First-principles data

Zr6AuSn [Pm-3]; r2SCAN; density of states at the Fermi level with spin-orbit coupling: 0.42 per eV per atom
Ni₂CuB₂ [P4/mbm]; r2SCAN; elastic tensor component C$_{11}$: 369 GPa; elastic tensor component C$_{12}$: 195 GPa; elastic tensor component C$_{13}$: 228 GPa; elastic tensor component C$_{33}$: 289 GPa; elastic tensor component C$_{44}$: 152 GPa; elastic tensor component C$_{66}$: 106 GPa
Y$_{5}$IrIn$_{2}$ [Pnma]; r2SCAN; density of states at the Fermi level with spin-orbit coupling: 0.54 per eV per atom
ZnGaON [Pca2$_{1}$], carbon substitutional on oxygen; r2SCAN with HSE06 band edges; ZPL position for electron capture by a center of charge +1: 1.71 eV; Franck–Condon shift for electron capture at charge +1: 0.41 eV; mean phonon energy E$_{ph}$ for capture of an electron by the +1 charge state: 59 meV; lower bound to the Huang-Rhys S factor for electron capture at a centre in charge state +1: 7.1; classical electron capture barrier ΔE$_{b}$ (initial charge +1): 1.01 eV; PL peak position for radiative electron capture by the +1 charge state: 1.30 eV
barium bromapatite (Ba$_{5}$(PO$_{4}$)$_{3}$Br), temperature: 300 K; r2SCAN; intragrain lattice thermal conductivity along a for a grain size of 100 nm: 0.84 W m⁻¹ K⁻¹; intragrain lattice thermal conductivity along b for a grain size of 100 nm: 0.84 W m⁻¹ K⁻¹; intragrain lattice thermal conductivity along c for a grain size of 100 nm: 1.0 W m⁻¹ K⁻¹
K2Rh2GeO6 [C2/m]; r2SCAN; EFG tensor eigenvalue V$_{zz}$ for Ge: 5.28 ×10²¹ V/m²; Ge-site field-gradient asymmetry parameter: 0.06; magnitude of the Ge quadrupole coupling constant: 25.0 MHz; highest pure quadrupole resonance frequency of germanium: 4.17 MHz
BaPaMoO$_{6}$ [P$\bar{3}$1c]; r2SCAN; Curie transition temperature: 13 K; mean-field ordering temperature: 18 K; Curie–Weiss temperature: 18 K; energy span of the magnon dispersion: 13 meV; spin-wave stiffness coefficient: 49 meV Å²; exchange stiffness A: 0.13 pJ/m
Na$_{4}$GeO$_{4}$ [P$\bar{1}$]; r2SCAN; incompressibility: 60 GPa